First-principles data

## Bi<sub>2</sub>DyO<sub>4</sub>I in P4/mmm, tetragonal
r²SCAN shifted to the HSE06 gap results
refractive index in the long-wavelength limit: 2.41
high-frequency dielectric constant: 5.82
n(589 nm): 2.56
long-wavelength birefringence: 0.088
optical birefringence at 589 nm: 0.112
absorption threshold for vertical transitions at α = 1 μm⁻¹: 2.71 eV

## Fe<sub>2</sub>Ce<sub>2</sub>O<sub>5</sub>S<sub>2</sub> in I4/mmm, tetragonal
r²SCAN shifted to the HSE06 gap results
refractive index in the long-wavelength limit: 3.03
high-frequency dielectric constant: 9.20
n(589 nm): 3.04
long-wavelength birefringence: 0.187
optical birefringence at 589 nm: 0.753
absorption threshold for vertical transitions at α = 1 μm⁻¹: 1.39 eV

## PuS<sub>2</sub>Cl<sub>2</sub> in C2/m, monoclinic
r²SCAN+rVV10 shifted to the HSE06 gap results
refractive index in the long-wavelength limit: 2.34
high-frequency dielectric constant: 5.50
n(589 nm): 1.88
long-wavelength birefringence: 0.292
optical birefringence at 589 nm: 1.357
absorption threshold for vertical transitions at α = 1 μm⁻¹: 1.43 eV

## ZrCuTlF<sub>7</sub> in Cmcm, orthorhombic
r²SCAN shifted to the HSE06 gap results
refractive index in the long-wavelength limit: 1.59
high-frequency dielectric constant: 2.54
n(589 nm): 1.61
long-wavelength birefringence: 0.040
optical birefringence at 589 nm: 0.043
Abbe coefficient: 60

## Ag2HgO2 in P43212
r²SCAN shifted to the HSE06 gap results
refractive index in the long-wavelength limit: 2.59
high-frequency dielectric constant: 6.72
n(589 nm): 2.92
long-wavelength birefringence: 0.190
optical birefringence at 589 nm: 0.202
absorption threshold for vertical transitions at α = 1 μm⁻¹: 2.14 eV

## C8H8Cl2N2 in P21/c
r²SCAN+rVV10 shifted to the HSE06 gap results
refractive index in the long-wavelength limit: 1.79
high-frequency dielectric constant: 3.21
n(589 nm): 1.84
long-wavelength birefringence: 0.332
optical birefringence at 589 nm: 0.385
Abbe coefficient: 20

## BeS in P-3m1
r²SCAN+rVV10 shifted to the HSE06 gap results
refractive index in the long-wavelength limit: 2.15
high-frequency dielectric constant: 4.60
n(589 nm): 2.20
long-wavelength birefringence: 0.023
optical birefringence at 589 nm: 0.024
Abbe coefficient: 33

## C<sub>10</sub>H<sub>16</sub>N<sub>4</sub>O<sub>7</sub>Zn in P-1, triclinic
r²SCAN+rVV10 shifted to the HSE06 gap results
refractive index in the long-wavelength limit: 1.67
high-frequency dielectric constant: 2.80
n(589 nm): 1.70
long-wavelength birefringence: 0.270
optical birefringence at 589 nm: 0.299
Abbe coefficient: 29